We ran r2SCAN+rVV10 with HSE06 band edges on Y3TaO7 (100) covered by NbRuSb (110) and found that its valence offset (film less substrate) is 3.23 eV and its conduction offset (film less substrate) is -0.847 eV.

We ran HSE06 on an Al-for-Mg substitution in Li2Mg2O12S3 in Pbcn and found that its transition level above valence band (+1/-1) is 5.14 eV and its transition level below conduction band (+1/-1) is 2.63 eV.

When conduction electrons in magnesium cadmium selenide MgCd2Se3 in Imm2 is calculated with r2SCAN with spin–orbit coupling, the Seebeck coefficient at 300 K (doping 1e+18 per cm³) is -254 μV/K, the Seebeck coefficient at 300 K (doping 1e+19 per cm³) is -94 μV/K and the Seebeck coefficient at 300 K (doping 1e+20 per cm³) is -25 μV/K.

When the La-Pd-Pt compound La2PdPt in Amm2 is calculated with r2SCAN, the states at the Fermi level per eV per atom of its element (La 5d) is 0.91, the states at the Fermi level per eV per atom of its element (La 4f) is 0.094, the states at the Fermi level per eV per atom of its element (Pd 4d) is 0.095 and the states at the Fermi level per eV per atom of its element (Pt 5d) is 0.12.

When MgO6Si2Zn in C2/c is calculated with r2SCAN with spin–orbit coupling, the r2SCAN gap with the coupling is 4.73 eV.

When the Mg-Ga-Al compound Mg3Ga4Al2 in C2/m is calculated with r2SCAN, the states at the Fermi level is 0.27 per eV per atom.

We ran HSE03 on S2Se2Sn5Te in R3m ((10-10) in-plane biaxial strain of +1.2%) and found that its calculated band gap is 0.2 eV.

We ran mBEEF on the Hf-Fe-Rh compound Hf4Fe3Rh in Pmmm and found that its net moment is 0.2 μB per atom.

When holes in CaSc2S4 in Pnma is calculated with HSE06 with spin–orbit coupling, the highest power factor over relaxation time (300 K) is 5.1 ×10¹⁰ W/(m K² s), the highest power factor over relaxation time (600 K) is 13 ×10¹⁰ W/(m K² s) and the highest power factor over relaxation time (900 K) is 24 ×10¹⁰ W/(m K² s).

When the silver hafnium selenide Ag2HfSe3 in Cmc21 is calculated with r2SCAN (remark: doubtful: it includes the strain energy of another functional's geometry), the energy of formation is -0.7 eV per atom.

When vacancy-mediated Hg self-diffusion in zinc-blende HgTe (path: the easiest) is calculated with r2SCAN+rVV10 on a learned potential's paths, the migration barrier is 0.95 eV.

When ε-Cu3Sn in Cmcm (300 K) is calculated with r2SCAN, the frequency below which heat is carried (50%) is 51 cm-1 and the frequency below which heat is carried (90%) is 150 cm-1.

When AcO8PaSi2 in I-4m2 is calculated with r2SCAN, the energy above hull is 75 meV/atom, the cohesive energy is 6.91 eV/atom, the density is 6.54 g/cm³ and the formation energy with spin-orbit coupling is -3.418 eV/atom.

We ran r2SCAN on the (10-11) surface of Ta-Zn compound Ta6Zn7 in R-3m (a half layer of Zn termination above 2 Zn) and found that its tensile surface stress averaged over directions is 2.1 N/m.

We ran PBEsol on the (103) surface of La-Er-Ir compound LaErIr2 in P4/mmm and found that its work function is 3.0 eV.

When the rubidium actinium neptunium sulfide Rb2Ac2NpS6 in C2/m is calculated with r2SCAN+rVV10, the net moment is 0.3 μB per atom.